Simulation summary

Ca2AlTaO6 in P21/c, monoclinic by r²SCAN → average QTAIM charge of Ca 1.60 e, average QTAIM charge of Al 2.60 e, average QTAIM charge of Ta 2.98 e, average QTAIM charge of O -1.46 e
magnesium tetraboride in Pnma, orthorhombic, p-type carriers by PBEsol on HSE06 bands (remark: Along at least one direction, the mobility isn't converged) → band-edge effective density of states at T = 300 K 0.56 ×10¹⁹ per cm³, model-predicted Seebeck coefficient α at a doping level of 1e18 cm⁻³ and T = 300 K 330 μV/K, modeled maximum power factor at 300 K 9.2 μW/(cm K²), high-frequency relative permittivity 10.8, total dielectric constant (electronic + ionic) 22.0, phonon cutoff energy 141 meV
tetragonal BaHfN2(001) on a cubic CaSe(100) substrate by r2SCAN+rVV10 → work of separation (WoS) 1.05 J/m^2, minimum distance across the interface d_min 2.76 Å, dipole-induced potential shift at the interface -2.54 eV
ZrTi3Pd2 in P4mm by r²SCAN → Drude plasma frequency 3.75 eV, √⟨v_F²⟩ 3.51 ×10⁵ m/s, bulk resistivity × electron mean free path 13.7 ×10⁻¹⁶ Ω m², minimum plasma frequency 2.92 eV, maximum Drude plasma frequency 4.10 eV, ρλ product along the best axis 11.5 ×10⁻¹⁶ Ω m²
Ca(HSeO3)2·H2O in P-1, triclinic by r²SCAN → ratio of bulk modulus to shear modulus 1.69, speed of sound (longitudinal) 4.29 km/s, transverse sound velocity 2.47 km/s, average speed of sound 2.74 km/s, Debye temperature (Θ_D) 359 K, amorphous limit of the lattice thermal conductivity 0.99 W m-1 K-1
ordered W0.75Mo0.25Mn2 in P3m1, trigonal, neutral antisite tungsten on the manganese sublattice (WMn) (site 4 of 4), supercell size: 36 atoms, reference: pure elements by MACE-MPA-0 (machine-learned potential) → formation energy 1.13 eV
thallium bismuth sulfide in R-3m, rhombohedral by r2SCAN+SOC (remark: The undoped crystal's own electrons and holes change the coefficient by 10 μV/K or more up to 10¹⁸ per cm³ at 300 K, up to 10¹⁹ at 600 K and up to 10¹⁹ at 900 K, and the second set's often at heavier doping and lower temperature too. Those values, of which some even have their sign reversed, hang on the gap, and on giving electrons and holes the same relaxation time. r2SCAN usually makes a gap too narrow. HSE06 gives these bands a gap of 0.27 eV) → a-axis Seebeck coefficient α_a (undoped, T = 300 K) -37 μV/K, a-axis Seebeck coefficient α_a (undoped, T = 600 K) -43 μV/K, a-axis Seebeck coefficient α_a (undoped, T = 900 K) -44 μV/K, Seebeck coefficient along c at zero doping and T = 300 K 0 μV/K, Seebeck coefficient along c at zero doping and T = 600 K -22 μV/K, Seebeck coefficient along c at zero doping and T = 900 K -25 μV/K
OsHBrCl6 in P1 by r2SCAN+rVV10 → minimum H–Cl interatomic distance 1.46 Å, minimum Os–Cl interatomic distance 2.26 Å, minimum Br–Cl interatomic distance 2.38 Å